Ba2NiSi3 (P-62m), neutral barium vacancy (V(Ba)), Wyckoff position 3f at (0.29, 0, 0), in the Ba-rich limit by r2SCAN meta-GGA => formation enthalpy 2.12 eV